| crystal | space group | theory | result |
|---|---|---|---|
| TaNbS5 | Pmm2 | DFT-r2SCAN | volume of the conventional unit cell (Z = 2) 405.3 Å³ |
| double perovskite CaBa₂TeO₆ | - | DFT-r2SCAN | volume of the conventional unit cell (Z = 4) 594.8 Å³ |
| intermetallic Hf₂MnAu₉ | P4/mmm | PET-OMat-S (machine-learned potential) | volume of the conventional unit cell 219.7 Å³; number of formula units Z 1; volume per atom 18.30 Å³ |
| PtTeBr2 | P21/m | rVV10 | volume of the conventional unit cell (Z = 2) 234.5 Å³ |
| LiBiTe₂ (lithium bismuth telluride) | R-3m | r²SCAN+rVV10 | volume of the conventional unit cell (hexagonal axes, 12 atoms) 351.5 Å³ |
| SrPd₂As₂ (strontium palladium arsenide) | I4/mmm | DFT-r2SCAN | volume of the conventional unit cell 198.8 Å³; number of formula units Z 2 |
| Ba2CoCuN2 | Pmmm | PET-OMat-S (machine-learned potential) | volume of the conventional unit cell 116.6 Å³; number of atoms in the cell 6 |
| BiNbO₄ (bismuth niobium oxide) | I4₁/a | r²SCAN+rVV10 | volume of the conventional unit cell 317.3 Å³; number of formula units Z 4; volume per atom 13.22 Å³ |